First-principles data

At the DFT (r2SCAN) level, Na5PaS5 (C2/m) shows an n-type DOS effective mass of 18 m_e, an effective density of states in the conduction band at room temperature of 1.9e+21 cm^-3, an energy difference between the first and second conduction bands of 0.03 eV, a mh of 3.0 m_e, a hole density-of-states effective mass of 7.1 m_e and a Nv at room temperature of 4.7e+20 cm^-3.

At the r2SCAN+rVV10 level, Ca8As5Cl (#82) shows an n-type DOS effective mass of 0.94 m_e, an effective density of states in the conduction band at room temperature of 2.3e+19 cm^-3, an energy difference between the first and second conduction bands of 0.17 eV, a mh of 0.65 m_e, a hole density-of-states effective mass of 1.1 m_e and a Nv at room temperature of 2.8e+19 cm^-3.

According to r2SCAN+rVV10, CaIn2As2 (calcium indium arsenide) (#166) has an n-type DOS effective mass of 0.062 m_e, an effective density of states in the conduction band at room temperature of 3.9e+17 cm^-3, an energy difference between the first and second conduction bands of 1.11 eV, a mh of 0.13 m_e, a hole density-of-states effective mass of 0.29 m_e and a Nv at room temperature of 4e+18 cm^-3.

At the DFT (r2SCAN) level, LuN (Fm-3m) shows an n-type DOS effective mass of 0.52 m_e, an effective density of states in the conduction band at room temperature of 9.5e+18 cm^-3, a mh of 0.45 m_e, a hole density-of-states effective mass of 1.0 m_e, a Nv at room temperature of 2.7e+19 cm^-3 and a valence-band separation Ev1 − Ev2 of 0.00 eV.

According to r2SCAN+rVV10, CsYMnS3 (cesium yttrium manganese sulfide) (#63) has an n-type DOS effective mass of 3.3 m_e, an effective density of states in the conduction band at room temperature of 1.5e+20 cm^-3, a separation between the lowest conduction band and the next one of the same spin of 0.05 eV, a mh of 4.9 m_e, a hole density-of-states effective mass of 7.4 m_e and a Nv at room temperature of 5.1e+20 cm^-3.

According to DFT (r2SCAN), RaPtPoO6 (#149) has an n-type DOS effective mass of 1.2 m_e, an effective density of states in the conduction band at room temperature of 3.1e+19 cm^-3, an energy difference between the first and second conduction bands of 2.01 eV, a mh of 3.2 m_e, a hole density-of-states effective mass of 6.1 m_e and a Nv at room temperature of 3.8e+20 cm^-3.

At the r2SCAN+rVV10 level, C10H12Cl2N4O2Zn (#2) shows an n-type DOS effective mass of 14 m_e, an effective density of states in the conduction band at room temperature of 1.3e+21 cm^-3, an energy difference between the first and second conduction bands of 0.14 eV, a mh of 13 m_e, a hole density-of-states effective mass of 11 m_e and a Nv at room temperature of 9.2e+20 cm^-3.

According to r2SCAN+rVV10, Fr2Se3 (francium selenide) (#36) has an n-type DOS effective mass of 0.73 m_e, an effective density of states in the conduction band at room temperature of 1.6e+19 cm^-3, an energy difference between the first and second conduction bands of 1.15 eV, a mh of 4.1 m_e, a hole density-of-states effective mass of 5.5 m_e and a Nv at room temperature of 3.2e+20 cm^-3.

According to DFT (r2SCAN), Al4SiO8 (#12) has an n-type DOS effective mass of 0.42 m_e, an effective density of states in the conduction band at room temperature of 6.8e+18 cm^-3, an energy difference between the first and second conduction bands of 2.05 eV, a mh of 5.7 m_e, a hole density-of-states effective mass of 6.8 m_e and a Nv at room temperature of 4.5e+20 cm^-3.

At the r2SCAN+U level, Ca2NiPaO6 (C2/m) shows an n-type DOS effective mass of 10 m_e, an effective density of states in the conduction band at room temperature of 8.3e+20 cm^-3, a separation between the lowest conduction band and the next one of the same spin of 1.50 eV, a mh of 2.0 m_e, a hole density-of-states effective mass of 2.5 m_e and a Nv at room temperature of 1e+20 cm^-3.

According to DFT (r2SCAN), AgVO3 (silver vanadium oxide) (#11) has an n-type DOS effective mass of 1.7 m_e, an effective density of states in the conduction band at room temperature of 5.4e+19 cm^-3, an energy difference between the first and second conduction bands of 0.58 eV, a mh of 2.8 m_e, a hole density-of-states effective mass of 3.6 m_e and a Nv at room temperature of 1.7e+20 cm^-3.

At the DFT (r2SCAN) level, Ag2GeO4 (Fddd) shows an n-type DOS effective mass of 4.0 m_e, an effective density of states in the conduction band at room temperature of 2e+20 cm^-3, a separation between the lowest conduction band and the next one of the same spin of 0.50 eV, a mh of 2.0 m_e, a hole density-of-states effective mass of 9.6 m_e and a Nv at room temperature of 7.5e+20 cm^-3.

According to r2SCAN+rVV10, MnSn2Se3 (manganese tin selenide) (#62) has an n-type DOS effective mass of 0.34 m_e, an effective density of states in the conduction band at room temperature of 5e+18 cm^-3, a separation between the lowest conduction band and the next one of the same spin of 0.05 eV, a mh of 0.26 m_e, a hole density-of-states effective mass of 0.40 m_e and a Nv at room temperature of 6.4e+18 cm^-3.

At the DFT (r2SCAN) level, Ba2VS3F2 (#62) shows an n-type DOS effective mass of 12 m_e, an effective density of states in the conduction band at room temperature of 1.1e+21 cm^-3, a separation between the lowest conduction band and the next one of the same spin of 0.00 eV, an opposite-spin CB edge relative to the overall CB minimum of 0.66 eV, a mh of 29 m_e and a hole density-of-states effective mass of 15 m_e.

According to r2SCAN+U, V2O3F3 (P1) has an n-type DOS effective mass of 5.1 m_e, an effective density of states in the conduction band at room temperature of 2.9e+20 cm^-3, a separation between the lowest conduction band and the next one of the same spin of 0.23 eV, a hole density-of-states effective mass of 18 m_e, a Nv at room temperature of 1.9e+21 cm^-3 and a separation of the two highest valence bands in the VBM spin channel of 0.11 eV.

According to DFT (r2SCAN), BaSnO2 (barium tin oxide) (#14) has an n-type DOS effective mass of 0.80 m_e, an effective density of states in the conduction band at room temperature of 1.8e+19 cm^-3, an energy difference between the first and second conduction bands of 0.57 eV, a mh of 0.90 m_e, a hole density-of-states effective mass of 1.7 m_e and a Nv at room temperature of 5.8e+19 cm^-3.

According to DFT (r2SCAN), CuMg2O3 (C2/m) has an n-type DOS effective mass of 5.4 m_e, an effective density of states in the conduction band at room temperature of 3.1e+20 cm^-3, a separation between the lowest conduction band and the next one of the same spin of 0.01 eV, a mh of 4.3 m_e, a hole density-of-states effective mass of 7.5 m_e and a Nv at room temperature of 5.1e+20 cm^-3.

According to r2SCAN+rVV10, Cd2PtBr8 (cadmium platinum bromide) (#12) has an n-type DOS effective mass of 6.5 m_e, an effective density of states in the conduction band at room temperature of 4.2e+20 cm^-3, an energy difference between the first and second conduction bands of 0.11 eV, a mh of 2.9 m_e, a hole density-of-states effective mass of 7.2 m_e and a Nv at room temperature of 4.8e+20 cm^-3.